Q: What does r²SCAN+DMFT at 600 K with a fixed double counting give for Ta2NbFe4Al (space group P4/mmm) (double counting: fixed, bands: r2scan, kelvin: 600)?
A: The magnetic ions' share of the states at the poorer edge of the gap by DMFT, taken as 0 if there is no gap or a wide band sets it is 0.00 %.

Q: What does DFT (r2SCAN) give for D022-Ga3Ti (space group I4/mmm)?
A: The resistivity at 300 K (a) is 12 μΩ cm and the resistivity at 300 K (c) is 13 μΩ cm.

Task: estimate the r²SCAN0 result for InTlP2Se6 (space group P-1).
Answer: formation energy -0.4 eV per atom

Q: What does hybrid DFT (HSE06) give for an oxygen-site vacancy in glassy SnO2 (site-averaged) (remark: this method failed its lab check; a learned potential made the glass; only 1 of 6 sites gave a value)?
A: The transition level above valence band (-1/-2) is 2.99 eV and the transition level below conduction band (-1/-2) is -0.69 eV.

Task: estimate the DFT (r2SCAN) result for AgCoTi4 (space group P4/mmm).
Answer: nearest neighbours (Ti–Co) 2.58 Å, nearest neighbours (Ti–Ti) 2.80 Å and nearest neighbours (Ti–Ag) 2.91 Å

Q: What does r²SCAN + SOC give for RbCrUO6(OH)·H2O (space group P2_1/c)?
A: The valence spin splitting is 0.00 meV, the valence spin splitting coefficient α is 0.00 eV Å, the conduction spin splitting is 0.00 meV and the conduction spin splitting coefficient α is 0.00 eV Å.

Task: estimate the r²SCAN+rVV10 result for Pm-3m AuZn(110) on Pa-3 ZnSe2(110), fit 2.
Answer: shortest distance across 2.41 Å and interface dipole 0.0432 eV

Q: What does DFT (r2SCAN) give for a dilute Cu solute in Zn20Ni2Zr (space group Fd-3m) (remark: it replaces Ni)?
A: The heat of solution at saturation is -0.05 eV and the change of volume is 2.7 Å³ per solute atom.

Q: What does DFT (r2SCAN) give for Ca4In2O (space group I41/amd)?
A: The reflectance (450 nm) is 49 %, the reflectance (550 nm) is 51 %, the reflectance (633 nm) is 52 % and the reflectance (650 nm) is 52 %.

Task: estimate the r²SCAN+rVV10 result for AuRhBa2 (space group Amm2).
Answer: plasma frequency along a 2.20 eV, plasma frequency along b 1.34 eV, plasma frequency along c 1.42 eV and highest plasma frequency of any direction 2.20 eV

Task: estimate the DFT (r2SCAN) result for AgScY2N (space group P4/mmm).
Answer: unscreened plasma energy of free electrons 2.56 eV, least unscreened plasma energy over polarisations 2.05 eV, lowest plasmon 8.23 eV, sunlight absorbed by an opaque piece 56 %, daylight through a 10 nm film 34 % and width of hyperbolic range 0.00 eV

Task: estimate the hybrid DFT (HSE06) result for the (110) surface of Sr2Hf3O8 (space group C2/m) (ending in O over O and Sr, from the bulk band edges).
Answer: surface electron affinity 0.9 eV

Task: estimate the DFT (r2SCAN) result for Ni2SrP (space group R-3m).
Answer: quadrupole coupling size (Ni) 17.7 MHz, highest NQR line (Ni) 8.83 MHz, field gradient Vzz (P) 2.92 ×10²¹ V/m² and field gradient's asymmetry (P) 0.00

Task: estimate the r²SCAN+rVV10 result for Tl2La2PaS6 (space group C2/m).
Answer: electron density of states mass 3.1 m_e, effective density of conduction states at 300 K 1.4e+20 per cm³, distance to the next conduction band of its spin 0.00 eV, distance to the conduction bottom of the other spin 0.09 eV, hole mass 33 m_e and hole density of states mass 9.3 m_e

Task: estimate the DFT (r2SCAN) result for glassy tantalum silicon titanium gallium oxide (Si/(Ta+Si+Ti+Ga) = 0.13, Ti/(Ta+Si+Ti+Ga) = 0.13, Ga/(Ta+Si+Ti+Ga) = 0.06) (remark: a learned potential made the glass).
Answer: static dielectric constant 15.925

Q: What does RPBE give for Pb4B2O10S (space group P2_1/c)?
A: The formation energy is -1.5 eV per atom.